InPt₂Zr (Fm-3m, #225) / DFT-r2SCAN / volume of the unit cell (Z = 4) 289.9 Å³
As₂Pd (I4/mmm, #139) / PBE+D3(BJ) / volume of the unit cell (Z = 2) 101.9 Å³ / volume per atom 16.98 Å³
KTaSe3 (Pna21) / r2SCAN+rVV10 / volume of the unit cell (Z = 4) 542.0 Å³
In₂Mg₂N₄Sr (Cm, #8) / DFT-r2SCAN / volume of the unit cell (18 atoms) 269.3 Å³
BaO₆Se₂Zn (P2₁2₁2₁, #19) / r2SCANh / volume of the unit cell 650.0 Å³ / number of formula units Z 4
FeSbSe (P21/c) / PET-OMat-S (machine-learned potential) / volume of the unit cell (12 atoms) 217.2 Å³
C₂V₃ (Cmcm, #63) / PET-OMat-S (machine-learned potential) / volume of the unit cell (Z = 4) 196.2 Å³
Co₄NiSi₁₀ (I4/mmm, #139) / DFT-PBE / volume of the unit cell 386.8 Å³ / number of atoms in the cell 30
Sb₂Sc₅Se (Pnma, #62) / r2SCAN+rVV10 / volume of the unit cell 693.4 Å³ / number of formula units Z 4 / volume per atom 21.67 Å³
B₇Hf₂HgMg₂ (P-3m1, #164) / DFT-r2SCAN / volume of the unit cell (Z = 2) 268.1 Å³ / volume per atom 11.17 Å³
Ga₂InS₃Sc₆ (C2/m, #12) / DFT-HSE06 / volume of the unit cell 472.0 Å³ / number of atoms in the cell 24
BPd (Cmcm, #63) / CHGNet 0.3.0 (machine-learned potential) / volume of the unit cell 85.82 Å³ / number of atoms in the cell 8
AlCuLaNi₃ (P2/m, #10) / DFT-r2SCAN / volume of the unit cell 90.24 Å³ / number of atoms in the cell 6
As₂Li₂Mg₃Se (P4/mmm, #123) / PET-OMAD-S (machine-learned potential) / volume of the unit cell (Z = 1) 147.9 Å³
AsBi₃S₃ (P2₁/m, #11) / PET-MAD-S 1.6 (machine-learned potential) / volume of the unit cell (14 atoms) 388.6 Å³
AsO₃Sr₂V₂ (P4/nmm, #129) / DFT-r2SCAN / volume of the unit cell (Z = 2) 245.0 Å³
CaCo₂SbSi (Fmm2, #42) / DFT-r2SCAN / volume of the unit cell 340.6 Å³ / number of atoms in the cell 20 / volume per atom 17.03 Å³
AlB2-type B₂Ta / GAM / volume of the unit cell (Z = 1) 26.28 Å³
NaGaH3BP2O10 (C2/c) / DFT-r2SCAN / volume of the unit cell 684.7 Å³ / number of formula units Z 4
CdCsP (P-6m2, #187) / DFT-r2SCAN / volume of the unit cell (Z = 1) 98.31 Å³ / volume per atom 32.77 Å³
MoOBr2Cl2 (P1) / vdW-DF3-opt2 / volume of the unit cell (Z = 1) 144.0 Å³
Ca2Mg2Zn (C2/c) / DFT-r2SCAN / volume of the unit cell 548.4 Å³ / number of formula units Z 4
F₂O₆P₂Ti (P-3m1, #164) / optB88-vdW (remark: doubtful: it relaxed to a cell whose proportions differ from the given one's by over 8%) / volume of the unit cell 134.5 Å³ / number of formula units Z 1
BC₂Re₂Sc₂ (P1, #1) / DFT-HSE06 / volume of the unit cell 180.8 Å³ / number of atoms in the cell 14 / volume per atom 12.91 Å³
Ca3Cd2P4 (C2/m) / PET-OMat-S (machine-learned potential) / volume of the unit cell (18 atoms) 407.2 Å³ / volume per atom 22.62 Å³
ZnWO3 (R-3c) / DFT-PBEsol / volume of the unit cell (hexagonal axes) 315.0 Å³ / number of atoms in the cell 30
kieserite-type FeSO₄·H₂O / DFT-PBEsol / volume of the unit cell (Z = 4) 362.5 Å³
Sn7STe6 (R-3m) / PET-OMAD-S (machine-learned potential) / volume of the unit cell (hexagonal axes) 1251 Å³ / number of atoms in the cell 42
BaSr2Ti2O7 (I4/mmm) / DFT-r2SCAN / volume of the unit cell (24 atoms) 319.4 Å³
Hg₃N₂O₈ (R-3m, #166) / r2SCAN+rVV10 / volume of the unit cell (hexagonal axes, 39 atoms) 516.8 Å³
Br₃IZr₂ (P2₁/m, #11) / r2SCAN+rVV10 / volume of the unit cell 329.9 Å³ / number of formula units Z 2
BrInSe (P6₃mc, #186) / r2SCAN+D3(BJ) / volume of the unit cell (6 atoms) 170.1 Å³